First-principles data

r2SCAN+rVV10 run on rubidium sodium neptunium sulfide Rb4NaNp3S8 (space group R-3m) finished: states at the Fermi level per eV per atom of its element (Np 6d) = 0.051, states at the Fermi level per eV per atom of its element (Np 5f) = 1.15, states at the Fermi level per eV per atom of its element (S 3p) = 0.045
DFT (r2SCAN) run on Sr3CaFe4O12 (space group Amm2), (011) surface, ending in half a plane of O over O finished: work function = 5.68 eV
DFT (r2SCAN) run on titanium ruthenium arsenide Ti2Ru3As2 (space group R3m) finished: distance to the next valence band = 0.00 eV
hybrid DFT (HSE06) run on zirconium oxide (space group Pca21) finished: longest distance from Zr to its first shell of neighbours = 2.268 Å
r2SCAN+rVV10 run on sodium scandium plutonium bromide NaScPuBr6 (space group P-31c) finished: energy above hull = 24 meV/atom, cohesive energy = 3.86 eV/atom, density = 4.70 g/cm³, formation energy with spin-orbit coupling = -1.834 eV/atom
r2SCAN + SOC run on calcium bismuth tantalum oxide Ca2BiTaO6 (space group Cmc21) finished: valence spin splitting = 3 meV, conduction spin splitting = 73 meV
DFT (r2SCAN) run on thallium molybdenum selenide TlMo3Se3 (space group P63/m) finished: shear modulus = 20.5 GPa, Young's modulus = 52.7 GPa, Poisson ratio = 0.28, density = 7.45 g/cm³, hydrostatic bulk modulus = 31.7 GPa, universal anisotropy index = 4.6
r2SCAN+U+rVV10 run on CrF5 (space group C2/c) finished: electrons per atom (filled shells, Cr 3d) = 3.6, band centre from the valence band top (filled shells, Cr 3d) = -4.35 eV, electrons per atom (filled shells, F 2p) = 5.4, band centre from the valence band top (filled shells, F 2p) = -3.02 eV
DFT (PBEsol) run on CdHgSe2 (space group R3m) finished: volume = 28.5 Å³/atom
DFT (r2SCAN) run on V4Si2CN (space group P-3m1) finished: mean Bader charge (V) = 1.25 e, mean Bader charge (Si) = -0.80 e, mean Bader charge (C) = -1.71 e, mean Bader charge (N) = -1.71 e
DFT (r2SCAN) run on Co3Cu intermetallic (space group R-3m) finished: density = 9.10 g/cm³, cohesive energy = 4.48 eV/atom, states at Fermi level = 0.61 per eV per atom
DFT (r2SCAN) run on SrSnSiO5 (space group C2/c) finished: energy above hull = 7 meV/atom, cohesive energy = 5.73 eV/atom, density = 5.05 g/cm³, formation energy with spin-orbit coupling = -2.735 eV/atom